DFT results

Formula; Symmetry; Functional; Remark; Result
TlGaSeTe; P-6m2; PBE+D3(BJ); -; "volume of the unit cell 241.5 Å³; number of formula units Z 2; volume per atom 30.19 Å³"
CuAlS₂; Pmc2₁; r2SCAN+rVV10; -; "cell volume 145.4 Å³; number of formula units Z 2; volume per atom 18.18 Å³"
Nb₂CI₂; R-3m; r2SCAN+rVV10; -; "unit-cell volume (hexagonal axes) 320.4 Å³; number of atoms in the cell 15; volume per atom 21.36 Å³"
KAgF5; C2/m; r2SCAN+D3(BJ); -; volume of the unit cell (14 atoms) 200.7 Å³
NiBi2; C2/m; HSE06 hybrid DFT; -; "unit cell volume 282.1 Å³; number of formula units Z 4; volume per atom 23.51 Å³"
UB₄; P4/mbm; revPBE+D3; -; cell volume V (20 atoms) 188.0 Å³
Sc₆GaAl; P4/mmm; r2SCAN meta-GGA; -; "unit-cell volume 172.2 Å³; number of formula units Z 1; volume per atom 21.52 Å³"
ZrTa₂C₂; Immm; r2SCAN+D3(BJ); -; "unit-cell volume 137.9 Å³; number of formula units Z 2"
Fe₄Co₆AlGa; C2/m; r2SCAN meta-GGA; -; "conventional cell volume 274.3 Å³; number of formula units Z 2; volume per atom 11.43 Å³"
Zr₂Cu₂GaAl; P-6m2; DFT (PBEsol); -; "conventional cell volume 97.67 Å³; number of formula units Z 1; volume per atom 16.28 Å³"
Ce₄NiSb₄; P6₃/mmc; r2SCAN meta-GGA; -; cell volume V (18 atoms) 543.2 Å³
PtPdSi; Amm2; DFT (PBEsol); -; "unit cell volume (18 atoms) 253.7 Å³; volume per atom 14.09 Å³"
Sr₂ZrTiO₆; Pmm2; rigid-ion Morse (force field); doubtful; cell volume V (10 atoms) 133.2 Å³
AlPTe₂Se₂; P1; SCAN; -; unit-cell volume (6 atoms) 180.1 Å³
Au₂Cu₂In₃Sn; P3m1; MACE-MPA-0 (machine-learned potential); -; "unit cell volume 170.7 Å³; number of atoms in the cell 8; volume per atom 21.34 Å³"
Rb₂MgH₄; Pnma; r2SCAN meta-GGA; -; "conventional cell volume 572.9 Å³; number of atoms in the cell 28"
AgCrZrS4; P2/m; DFT (PBEsol); -; "cell volume 136.0 Å³; number of formula units Z 1"
wurtzite CdS; P63mc; r2SCAN meta-GGA; -; "conventional cell volume 101.9 Å³; number of formula units Z 2; volume per atom 25.47 Å³"
LaAl₂; Cmmm; PBE+D3(BJ); -; unit cell volume (Z = 4) 274.8 Å³
PdV₂Se₆; C2/m; r2SCAN+rVV10; -; "cell volume 365.0 Å³; number of formula units Z 2"
Sc₂ZrGe₂; P4/mbm; r2SCAN meta-GGA; -; "unit-cell volume 199.3 Å³; number of atoms in the cell 10"
hcp Mg; P63/mmc; PET-OMAD-S (machine-learned potential); -; "conventional cell volume 44.83 Å³; number of atoms in the cell 2"
NiAs-type NiTe; P6₃/mmc; r2SCAN meta-GGA; -; "conventional cell volume (Z = 2) 73.96 Å³; volume per atom 18.49 Å³"
BiAlTeO₆; P312; r2SCAN meta-GGA; -; "unit cell volume 112.0 Å³; number of atoms in the cell 9"